With r2SCAN, we obtain for monoclinic RbTaO₃ a conventional cell volume (Z = 8) of 666.4 Å³ and a volume per atom of 16.66 Å³.
With r2SCAN+U, we obtain for MgCoSiO₄ (space group Pnma, no. 62) a conventional cell volume (28 atoms) of 293.2 Å³.
With MACE-MPA-0 (machine-learned potential), we obtain for HgZnTe₂ (space group P3m1, no. 156) a conventional cell volume of 133.0 Å³ and a number of formula units Z of 1.
With r2SCAN, we obtain for BiPO₄ (space group C2/c, no. 15) a conventional cell volume (24 atoms) of 243.4 Å³ and a volume per atom of 10.14 Å³.
Calculations on Li₂HOI (space group Pnma, no. 62) with MACE-MPA-0 (machine-learned potential) yield a conventional cell volume (Z = 4) of 405.9 Å³.
Calculations on Co₉Cu₅ (space group P3m1, no. 156) with EAM (force field) yield a conventional cell volume of 159.4 Å³ and a number of atoms in the cell of 14.
With PBEsol, we obtain for CuGa₂PS₂ (space group I4̄m2, no. 119) a conventional cell volume (12 atoms) of 227.0 Å³ and a volume per atom of 18.92 Å³.
Calculations on Na₂NbBiO₆ (space group R3̄, no. 148) with MACE-MPA-0 (machine-learned potential) yield a conventional cell volume (hexagonal axes, 30 atoms) of 392.8 Å³.
With r2SCAN, we obtain for ZnPb3S3Se (space group R3m) a conventional cell volume (hexagonal axes) of 586.1 Å³ and a number of atoms in the cell of 24.
With HSE06, we obtain for Rb4HfO4 (space group I-42m) a conventional cell volume of 542.5 Å³ and a number of formula units Z of 2.
Calculations on Li₂C₆(CO₃) (space group P321, no. 150) with r2SCAN+rVV10 yield a conventional cell volume of 109.4 Å³, a number of atoms in the cell of 12 and a volume per atom of 9.120 Å³.
Calculations on AgY2ScC (space group P4/mmm) with PBEsol yield a conventional cell volume (5 atoms) of 104.8 Å³.
Calculations on Sr₂Ru₄Ge₂AsP (space group Amm2, no. 38) with MACE-MPA-0 (machine-learned potential) yield a conventional cell volume (20 atoms) of 389.7 Å³.
Calculations on Sn3Zn2CdSe3Te3 (space group P31m) with PBEsol yield a conventional cell volume (12 atoms) of 344.7 Å³.
Calculations on TiMoGe₂Si₂ (space group F222, no. 22) with LDA yield a conventional cell volume (Z = 4) of 337.1 Å³.
Calculations on In₃Ga₃SeS₂Te₃ (space group P1, no. 1) with rVV10 yield a conventional cell volume of 349.2 Å³, a number of formula units Z of 1 and a volume per atom of 29.10 Å³.
With PBE+U, we obtain for Co₄Ta₂O₉ (space group P3̄c1, no. 165) a conventional cell volume (30 atoms) of 335.4 Å³.
With PBE, we obtain for In₃P₂Sb (space group P3m1, no. 156) a conventional cell volume of 177.8 Å³, a number of atoms in the cell of 6 and a volume per atom of 29.63 Å³.
Calculations on In₂Ga₂SiO₈ (space group C2/m, no. 12) with MACE-MPA-0 (machine-learned potential) yield a conventional cell volume (26 atoms) of 324.0 Å³.
With r2SCAN, we obtain for MgRh₂Al (space group P4/mmm, no. 123) a conventional cell volume (Z = 1) of 55.64 Å³ and a volume per atom of 13.91 Å³.
Calculations on SrZnWO₅ (space group C2/c, no. 15) with r2SCAN yield a conventional cell volume (32 atoms) of 434.5 Å³.
Calculations on Ag₅Sn (space group R32, no. 155) with HSE06 yield a conventional cell volume (hexagonal axes) of 334.6 Å³ and a number of atoms in the cell of 18.
With r2SCAN, we obtain for ErMnNi₄ (space group F4̄3m, no. 216) a conventional cell volume (Z = 4) of 321.7 Å³.
With HSEsol, we obtain for LiScBr₃ (space group P6̄c2, no. 188) a conventional cell volume of 243.3 Å³ and a number of formula units Z of 2.